DFT results

hexagonal Nb2PtAl3 (10-11) in P63/mmc by r2SCAN meta-GGA -> surface energy per unit area 2.33 J m⁻²
PbZrO3 in R-3, (0001) surface by r2SCAN meta-GGA -> surface energy per unit area 0.05 J m⁻²
tetragonal Nb2PdSi2 (100) in P4/mbm, 19.1 Å film by SevenNet-l3i5 (machine-learned potential) -> surface energy per unit area 1.84 J m⁻²
zirconium tin carbide MAX phase (10-10), top layer Sn (out of Zr2Sn), then 2 Zr (out of Zr2Sn) and 2 C by r2SCAN meta-GGA -> surface energy per unit area 1.58 J m⁻²
cubic Mg6In2N (111) in Fm-3m, 20.4 Å film by PET-MAD-S 1.6 (machine-learned potential) -> surface energy per unit area 0.64 J m⁻²
trigonal AgScSe2 (01-13) in P3m1 by r2SCAN meta-GGA (remark: perhaps lowered by a distortion) -> surface energy per unit area 0.44 J m⁻²
cubic CoNi3Si8 (100) in Pm-3m, top layer a half layer of Ni, then 4 Si by r2SCAN meta-GGA -> surface energy per unit area 1.95 J m⁻²
orthorhombic Na2PtO2 (001) in Immm by r2SCAN meta-GGA -> surface energy per unit area 0.84 J m⁻²
orthorhombic Y2Zr2O7 (yttrium zirconate) in Amm2, (011)-oriented surface by r2SCAN meta-GGA -> surface energy per unit area 0.92 J m⁻²
ZrTaSi in P4/nmm, (100) surface, 9.5 Å film by DFT (PBEsol) -> surface energy per unit area 2.64 J m⁻²
hexagonal ErMn6Sn6 (10-11) in P6/mmm by r2SCAN meta-GGA -> surface energy per unit area 0.94 J m⁻²
dimorphite (tetraarsenic trisulfide) in Pnma, (011)-oriented surface by r2SCAN+rVV10 (remark: perhaps lowered by a distortion) -> surface energy per unit area 0.16 J m⁻²
orthorhombic CsRb2TlAt4 (111) in Pmm2 by r2SCAN+rVV10 -> surface energy per unit area 0.17 J m⁻²
tetragonal Dy2LuPbB (001) in P4/mmm by r2SCAN meta-GGA -> surface energy per unit area 1.26 J m⁻²
B2 RhAl in Pm-3m, (210) surface by r2SCAN meta-GGA -> surface energy per unit area 2.36 J m⁻²
LaAgO in P4/nmm, (100) surface, 8.0 Å film by r2SCAN meta-GGA -> surface energy per unit area 0.73 J m⁻²